Simulation summary

| crystal | symmetry | theory | result |
|---|---|---|---|
| hexagonal Sc$_2$Ir$_3$Si | P6$_3$/mmc, #194 | r2SCAN meta-GGA | zz component of the Sc electric-field-gradient tensor in its principal axis system 0.40 ×10²¹ V/m²; asymmetry parameter of the electric field gradient at Sc 0.00; unsigned quadrupole coupling constant (QCC) of Sc 2.15 MHz; highest pure quadrupole resonance frequency of scandium 0.461 MHz; zz component of the Si electric-field-gradient tensor in its principal axis system -2.81 ×10²¹ V/m²; asymmetry parameter of the electric field gradient at Si 0.00 |
| cubic Ba$_2$MgReO$_6$ (barium magnesium rhenium oxide) | Fm-3m, #225 | r2SCAN meta-GGA | zz component of the Ba electric-field-gradient tensor in its principal axis system 0.00 ×10²¹ V/m²; zz component of the Mg electric-field-gradient tensor in its principal axis system 0.00 ×10²¹ V/m²; zz component of the Re electric-field-gradient tensor in its principal axis system 0.00 ×10²¹ V/m²; zz component of the O electric-field-gradient tensor in its principal axis system 3.11 ×10²¹ V/m²; asymmetry parameter of the electric field gradient at O 0.00; unsigned quadrupole coupling constant (QCC) of O 1.93 MHz |
| rhombohedral Ge$_3$As$_2$Se$_6$ | R-3m, #166 | r²SCAN+rVV10 | zz component of the As electric-field-gradient tensor in its principal axis system -1.98 ×10²¹ V/m²; asymmetry parameter of the electric field gradient at As 0.00; unsigned quadrupole coupling constant (QCC) of As 14.9 MHz; highest pure quadrupole resonance frequency of arsenic 7.44 MHz |
| triclinic C$_{19}$H$_{13}$ClN$_2$ | P-1, #2 | r²SCAN+rVV10 | zz component of the Cl electric-field-gradient tensor in its principal axis system 34.5 ×10²¹ V/m²; asymmetry parameter of the electric field gradient at Cl 0.10; unsigned quadrupole coupling constant (QCC) of Cl 68.1 MHz; highest pure quadrupole resonance frequency of chlorine 34.1 MHz |
| rhombohedral ordered Mg$_{0.75}$Zn$_{0.25}$O | R-3m, #166 | r2SCAN meta-GGA | zz component of the Zn electric-field-gradient tensor in its principal axis system -0.54 ×10²¹ V/m²; asymmetry parameter of the electric field gradient at Zn 0.00; unsigned quadrupole coupling constant (QCC) of Zn 1.59 MHz; highest pure quadrupole resonance frequency of zinc 0.478 MHz |
| orthorhombic Cs$_4$Mo$_5$O$_{15}$(P$_2$O$_7$) | C222$_1$, #20 | r2SCAN meta-GGA | zz component of the P electric-field-gradient tensor in its principal axis system 5.00 ×10²¹ V/m²; asymmetry parameter of the electric field gradient at P 0.40 |
| Sr2InZrO6 | P21/c, No. 14 | r2SCAN meta-GGA | zz component of the Sr electric-field-gradient tensor in its principal axis system -4.16 ×10²¹ V/m²; asymmetry parameter of the electric field gradient at Sr 0.43; unsigned quadrupole coupling constant (QCC) of Sr 30.7 MHz; highest pure quadrupole resonance frequency of strontium 5.04 MHz; zz component of the In electric-field-gradient tensor in its principal axis system 1.23 ×10²¹ V/m²; asymmetry parameter of the electric field gradient at In 0.70 |
| LaWN3 | R3c | r2SCAN meta-GGA | zz component of the La electric-field-gradient tensor in its principal axis system 4.48 ×10²¹ V/m²; asymmetry parameter of the electric field gradient at La 0.00; unsigned quadrupole coupling constant (QCC) of La 22.3 MHz; highest pure quadrupole resonance frequency of lanthanum 4.78 MHz; zz component of the W electric-field-gradient tensor in its principal axis system 15.4 ×10²¹ V/m²; asymmetry parameter of the electric field gradient at W 0.00 |
| Li4PtRhO6 | C2 | r2SCAN meta-GGA | zz component of the Rh electric-field-gradient tensor in its principal axis system -18.1 ×10²¹ V/m²; asymmetry parameter of the electric field gradient at Rh 0.02 |
| cubic CsTaBr$_6$ (cesium hexabromotantalate(V)) | F-43m, #216 | r²SCAN+rVV10 | zz component of the Cs electric-field-gradient tensor in its principal axis system 0.00 ×10²¹ V/m²; zz component of the Ta electric-field-gradient tensor in its principal axis system 0.00 ×10²¹ V/m²; zz component of the Br electric-field-gradient tensor in its principal axis system 19.9 ×10²¹ V/m²; asymmetry parameter of the electric field gradient at Br 0.31; unsigned quadrupole coupling constant (QCC) of Br 148 MHz; highest pure quadrupole resonance frequency of bromine 75.3 MHz |
| rhombohedral CaYIn$_4$O$_8$ | R3m, #160 | r2SCAN meta-GGA | zz component of the Ca electric-field-gradient tensor in its principal axis system -0.09 ×10²¹ V/m²; asymmetry parameter of the electric field gradient at Ca 0.00; unsigned quadrupole coupling constant (QCC) of Ca 0.087 MHz; highest pure quadrupole resonance frequency of calcium 0.019 MHz; zz component of the Y electric-field-gradient tensor in its principal axis system -7.55 ×10²¹ V/m²; asymmetry parameter of the electric field gradient at Y 0.00 |
| monoclinic Ca$_2$YSbO$_6$ | Pc, #7 | r2SCAN meta-GGA | zz component of the Y electric-field-gradient tensor in its principal axis system 9.78 ×10²¹ V/m²; asymmetry parameter of the electric field gradient at Y 1; zz component of the Sb electric-field-gradient tensor in its principal axis system -3.67 ×10²¹ V/m²; asymmetry parameter of the electric field gradient at Sb 0.50; unsigned quadrupole coupling constant (QCC) of Sb 48.2 MHz; highest pure quadrupole resonance frequency of antimony 13.8 MHz |
| BaSrAu2In2 | P-3m1 | r2SCAN meta-GGA | zz component of the Ba electric-field-gradient tensor in its principal axis system -5.38 ×10²¹ V/m²; asymmetry parameter of the electric field gradient at Ba 0.00; unsigned quadrupole coupling constant (QCC) of Ba 30.7 MHz; highest pure quadrupole resonance frequency of barium 15.3 MHz; zz component of the In electric-field-gradient tensor in its principal axis system 22.8 ×10²¹ V/m²; asymmetry parameter of the electric field gradient at In 0.00 |
| hexagonal Zr$_3$PdAl$_3$Si$_2$ | P-62m, #189 | r2SCAN meta-GGA | zz component of the Zr electric-field-gradient tensor in its principal axis system -2.18 ×10²¹ V/m²; asymmetry parameter of the electric field gradient at Zr 0.73; unsigned quadrupole coupling constant (QCC) of Zr 9.30 MHz; highest pure quadrupole resonance frequency of zirconium 2.57 MHz; zz component of the Pd electric-field-gradient tensor in its principal axis system -1.78 ×10²¹ V/m²; asymmetry parameter of the electric field gradient at Pd 0.00 |
| orthorhombic CaNi$_2$O$_4$ | Pnma, #62 | r²SCAN+U | zz component of the Ca electric-field-gradient tensor in its principal axis system -1.59 ×10²¹ V/m²; asymmetry parameter of the electric field gradient at Ca 0.83; unsigned quadrupole coupling constant (QCC) of Ca 1.57 MHz; highest pure quadrupole resonance frequency of calcium 0.312 MHz |
| trigonal RbNaUCl$_6$ | P-31c, #163 | r²SCAN+U | zz component of the Rb electric-field-gradient tensor in its principal axis system -0.87 ×10²¹ V/m²; asymmetry parameter of the electric field gradient at Rb 0.00; unsigned quadrupole coupling constant (QCC) of Rb 2.82 MHz; highest pure quadrupole resonance frequency of rubidium 1.41 MHz; zz component of the Na electric-field-gradient tensor in its principal axis system 0.085 ×10²¹ V/m²; asymmetry parameter of the electric field gradient at Na 0.00 |